r2SCAN+rVV10 gives amorphous C92H8 at 2.259 g/cm³ (remark: a learned potential made the glass) a modulus of elasticity in tension of 276.557 GPa, a mean coordination of 3.119, an average bond length d_avg of 1.440 Å, a formation energy of 0.501 eV/atom and a pressure of 1.779 GPa.

r2SCAN+rVV10 predicts that a-Si0.11C0.49H0.4 (ρ = 1.890 g/cm³) (remark: a learned potential made the glass) has a modulus of elasticity in tension of 104.263 GPa, a mean coordination of 3.547, an average bond length d_avg of 1.669 Å, a formation energy of 0.137 eV/atom and a pressure of 3.717 GPa.

r2SCAN+rVV10 gives amorphous C50Si33N17 at 2.460 g/cm³ (remark: a learned potential made the glass) a modulus of elasticity in tension of 193 GPa, a mean coordination of 3.36, an average bond length d_avg of 1.745 Å, a formation energy of 0.111 eV/atom and a pressure of -3.8 GPa.

r2SCAN meta-GGA gives monoclinic ZrTiN in C2/m, #12 a modulus of elasticity in tension of 196 GPa, a Poisson's ratio ν of 0.30, a volumetric mass density of 5.89 g cm⁻³ and a hydrostatic bulk modulus of 165 GPa.

r2SCAN+rVV10 predicts that amorphous B80H20 at 2.191 g/cm³ (remark: a learned potential made the glass) has a modulus of elasticity in tension of 303 GPa, a mean coordination of 6.15, an average bond length d_avg of 1.769 Å, a formation energy of 0.128 eV/atom and a pressure of 9.5 GPa.

r2SCAN+rVV10 gives glassy SiNH (atomic ratio Si:N:H = 49:22:29, ρ = 2.211 g/cm³) (remark: a learned potential made the glass) a modulus of elasticity in tension of 94.559 GPa, an average bond length d_avg of 2.020 Å, a formation energy of -0.299 eV/atom and a pressure of 1.444 GPa.

r2SCAN+rVV10 predicts that amorphous C65B35 at 3.013 g/cm³ (remark: a learned potential made the glass) has a modulus of elasticity in tension of 585.907 GPa, a mean coordination of 4.218, an average bond length d_avg of 1.597 Å, a formation energy of 0.505 eV/atom and a pressure of 17.842 GPa.

Experimentally, Ir3Si (I4/mcm) has a density of 18.511 g/cm³ (X-ray). r2SCAN meta-GGA gives tetragonal Ir₃Si in I4/mcm, #140 a modulus of elasticity in tension of 326 GPa, a Poisson's ratio ν of 0.33, a volumetric mass density of 18.3 g cm⁻³, a hydrostatic bulk modulus of 320 GPa and a Pugh's ratio B/G of 2.62.